{"formula": "Ti₂Ru₆B", "sg": "Fm3̄m, #225", "xc": "PBEsol", "volume of the conventional unit cell (Z = 4) [Å³]": 475.7}
{"formula": "TaSiC₂", "sg": "P3m1, #156", "xc": "PBEsol", "volume of the conventional unit cell [Å³]": 140.6, "number of formula units Z": 3}
{"formula": "RbNaPb₂Sb₂", "sg": "Cm, #8", "xc": "PET-MAD-S 1.6+D3(BJ) (machine-learned potential)", "volume of the conventional unit cell [Å³]": 425.2, "number of atoms in the cell": 12}
{"formula": "Ba₂CoN₂", "sg": "I4/mmm, #139", "xc": "PBE", "volume of the conventional unit cell (Z = 2) [Å³]": 214.9}
{"formula": "Mg₂HgCdSe₄", "sg": "I4̄2m, #121", "xc": "r2SCAN+rVV10", "volume of the conventional unit cell [Å³]": 436.3, "number of formula units Z": 2}
{"formula": "LaY", "sg": "P6₃/mmc, #194", "xc": "PBE", "volume of the conventional unit cell [Å³]": 139.9, "number of atoms in the cell": 4}
{"formula": "ScGe₂InTe₅", "sg": "P3m1, #156", "xc": "optB88-vdW", "volume of the conventional unit cell [Å³]": 277.2, "number of formula units Z": 1}
{"formula": "Pt6GeGaSi", "sg": "P-6", "xc": "optB88-vdW", "volume of the conventional unit cell [Å³]": 140.7, "number of atoms in the cell": 9}